Formula & Symmetry & System & Functional & Remark & Result & lab value \\
\hline
La$_{4}$Sc$_{4}$Ge$_{4}$CN & Cmmm, #65 & uniaxially strained by +0.8% along [100] & r2SCAN & - & a-axis length 6.344 Å; lattice constant b 15.98 Å; c lattice constant 6.286 Å; calculated density 5.483 g/cc; mean nearest-neighbour distance 2.563 Å; minimum first-shell coordination distance d$_{min}$ of Sc 2.220 Å & - \\
Nb$_{2}$MoSe & P4/nmm, #129 & - & PBEsol & - & formation energy -0.39 eV/atom & - \\
Ba3PBr2 & Fddd & - & r2SCAN+rVV10 & - & ω$_{p}$ 2.85 eV; RMS Fermi velocity 5.59 ×10⁵ m/s; ρ$_{0}$ × λ 35.2 ×10⁻¹⁶ Ω m²; minimum plasma energy ħω_p 2.74 eV; maximum plasma frequency 2.92 eV; ρλ product along the best axis 33.2 ×10⁻¹⁶ Ω m² & - \\
Ba$_{2}$ZnGa$_{3}$ & Fmmm, #69 & - & r2SCAN & - & Ba 5d PDOS at E$_{F}$ (states/eV/Ba atom) 0.63; Zn 3d PDOS at E$_{F}$ (states/eV/Zn atom) 0.011; Ga 4s PDOS at E$_{F}$ (states/eV/Ga atom) 0.020; Ga 4p PDOS at E$_{F}$ (states/eV/Ga atom) 0.69 & - \\
Tl$_{2}$Re$_{3}$S$_{6}$ & C2/c, #15 & - & r2SCAN & - & 6s orbital population per Tl atom (occupied states) 1.9; centre of gravity of the occupied Tl 6s states with respect to the top of the valence band -4.75 eV; 6p orbital population per Tl atom (occupied states) 0.9; 5d orbital population per Re atom (occupied states) 5.5; centre of gravity of the occupied Re 5d states with respect to the top of the valence band -3.48 eV; 3p orbital population per S atom (occupied states) 4.4 & - \\
Ag$_{2}$GeTe$_{2}$S & Cmc2$_{1}$, #36 & $\mathrm{S_{Ge}}$, defect formation energy minimized over growth conditions & r2SCAN+rVV10 with HSE06 band edges & further charges may be stable & E$_{form}$ (E$_{F}$ at midgap) 1.69 eV & - \\
InAl2Sb3 & Cc & (33-1) surface & r2SCAN+rVV10 & - & γ$_{surf}$ 0.69 J m⁻² & - \\
SbAs$_{3}$Se$_{6}$ & P2$_{1}$/m, #11 & valence-band holes & r2SCAN + SOC & The undoped crystal's own electrons and holes change the coefficient by 10 μV/K or more up to 10¹⁸ per cm³ at 600 K and up to 10¹⁹ at 900 K, and the second set's often at heavier doping and lower temperature too. Those values, of which some even have their sign reversed, hang on the gap, and on giving electrons and holes the same relaxation time. r2SCAN usually makes a gap too narrow. HSE06 gives these bands a gap of 0.91 eV & Seebeck coefficient S at T = 600 K and doping concentration 1e+18 cm⁻³ 497 μV K⁻¹; Seebeck coefficient S at T = 600 K and doping concentration 1e+19 cm⁻³ 425 μV K⁻¹; Seebeck coefficient S at T = 600 K and doping concentration 1e+20 cm⁻³ 232 μV K⁻¹; Seebeck coefficient S at T = 600 K and doping concentration 1e+21 cm⁻³ 67 μV K⁻¹ & - \\
RaSi$_{2}$S$_{5}$ & I$\bar{4}$2d, #122 & - & HSE06 & - & computed E$_{g}$ (direct) 4.01 eV; computed band-gap energy (incl. SOC) 4.00 eV & - \\
RuPt & P4/mmm, #123 & +5.4% [100]/[001] shear strain & PBEsol & without LO-TO splitting & highest optical phonon frequency at Γ 229 cm^-1 & - \\
CaAu$_{2}$In$_{2}$ & I4/mmm, #139 & (100) face, slab thickness = 4.3 Å & HISS & - & computed energy band gap 0.00 eV & - \\
CuTa$_{2}$Sb$_{3}$ & P$\bar{4}$m2, #115 & - & r2SCAN & - & mean atomic volume 19.7 Å³/atom & - \\
polar orthorhombic ZrO$_{2}$ & - & 300 K & r2SCAN & - & lattice contribution to the thermal conductivity parallel to a 8.2 W m-1 K-1; κ$_{lat}$ (b axis) 7.8 W m-1 K-1; c-axis lattice thermal conductivity 9.7 W m-1 K-1 & ZrO2 (phase not stated): thermal conductivity 0.0195 W/(cm K) (ceramic, 298 K), thermal conductivity 0.0209 W/(cm K) \\
Ca$_{2}$PtGa & R3m, #160 & - & r2SCAN+rVV10 & - & interband imaginary permittivity ε″ at 3 eV 3.5; interband imaginary permittivity ε″ at 5 eV 4.4 & - \\
La$_{2}$MgIr$_{2}$Al & Ibam, #72 & - & r2SCAN & - & elastic constant C$_{44}$ 29.5 GPa; elastic constant C$_{55}$ 31.7 GPa; elastic constant C$_{66}$ 31.0 GPa & - \\
W(110) on Zr-ended SrZrO3(010) (orthorhombic perovskite structure) & - & - & r2SCAN+rVV10 & this method failed a lab check: a work of adhesion's change between two substrates & work of separation 1.84 J m⁻²; adhesion work (no more than twice the surface energy of the metal) 1.84 J m⁻²; angle of contact 122 degrees & - \\